First-principles data

When the (11-3) face of Hf1 N1 Zr4 (C2/c) is calculated with DFT-r2SCAN, the work function φ is 3.31 eV.

When the (101) surface of SmRu2Ge2 (I4/mmm) (ending in Ge over Ru) is calculated with DFT-r2SCAN, the work function φ is 4.65 eV.

When the (10-11) face of Ba1 Ir1 O6 Rh1 (P312) (terminated by 2 O, with Ir beneath) is calculated with DFT-r2SCAN, the work function φ is 5.32 eV.

We ran DFT-r2SCAN on the (100) surface of BaPt4Ge12 (Im-3) (ending in 4 Ge over 4 Pt) and found that its work function φ is 4.74 eV.

We ran DFT-PBEsol on the (110) face of Pd2 Ta1 Zn1 (P4/mmm) (8.0 Å film) and found that its work function φ is 4.58 eV.

We ran r2SCAN+rVV10 on the (21-30) face of Bi3 Cu1 Nd5 (P63/mcm) and found that its work function φ is 3.61 eV.

We ran AM05 on a (11-20) surface slab of ordered Ba0.5Sr0.5CuSi (about 8 Å thick, with Cs for the outermost Ba) and found that its work function φ is 2.49 eV.

When the (11-21) face of Ga1 Mg1 Y1 (P-62m) (terminated by 2 Ga, with 2 Y beneath) is calculated with DFT-r2SCAN, the work function φ is 3.94 eV.

We ran DFT-r2SCAN on the (10-10) surface of Ru3Co (P63/mmc) (4.6 Å film) and found that its work function φ is 4.87 eV.

When the (001) face of Au1 Ca5 Pt4 (P4/mmm) (Au-terminated, with Ca beneath) is calculated with DFT-r2SCAN, the work function φ is 4.80 eV.

When the (001) face of Ge2 Pt3 (Pnma) (terminated by 2 Ge (out of Pt4Ge4), with Pt, Pt4Ge2 (out of Pt4Ge4) and Pt beneath) is calculated with DFT-r2SCAN, the work function φ is 4.77 eV.

When a (0001) film of Ir2In3 (about 11 Å thick, with Zn for the outermost In) is calculated with DFT-PBEsol, the work function φ is 4.39 eV.

We ran DFT-r2SCAN on the (001) surface of Eu3Pd4As4 (Pmmm) (ending in Eu over As) and found that its work function φ is 2.21 eV.

We ran DFT-r2SCAN on the (010) surface of Ti2VN3 (Pnma) and found that its work function φ is 2.93 eV.

We ran DFT-r2SCAN on the (011) face of Hf1 O1 Zr1 (P21/c) and found that its work function φ is 2.75 eV.

We ran DFT-r2SCAN on the (10-11) face of Ba4 Mn3 O12 Y1 (R-3m) (Y-terminated, with Ba beneath) and found that its work function φ is 1.63 eV.

When the (201) face of Ti8 W7 (P42/mnm) is calculated with DFT-r2SCAN, the work function φ is 3.72 eV.

We ran DFT (LDA) on a (0001) film of Ag3Ga2 (about 11 Å thick, with Sn for the outermost Ga) (remark: doubtful: the cells may differ in a second way, such as a distortion that only some of them made, so their differences needn't come from the stated change) and found that its work function φ is 4.53 eV.

When the (110) face of Ca3 Sr4 (I4/mmm) (9.7 Å film) is calculated with DFT-PBEsol, the work function φ is 2.62 eV.

We ran DFT-PBEsol on the (101) face of Fe1 Rh1 Ti4 (P4/mmm) (8.6 Å film) and found that its work function φ is 3.38 eV.

We ran DFT-r2SCAN on the (100) surface of Nb5Cu4Si4 (I4/m) (ending in Nb over Si) and found that its work function φ is 3.98 eV.

When the (111) surface of Sc6Ru7Al16 (Fm-3m) (ending in 3 Al over Al) is calculated with DFT-r2SCAN, the work function φ is 4.22 eV.

We ran DFT-r2SCAN on the (110) face of Ga1 O4 Pd1 Zn1 (C2/m) (Zn-terminated, with 4 O beneath) and found that its work function φ is 5.99 eV.

We ran DFT-r2SCAN on the (101) face of Ga1 Ir1 Pd1 Sn1 Sr1 (P4/nmm) (terminated by half a layer of Sr, with PdGa beneath) and found that its work function φ is 2.88 eV.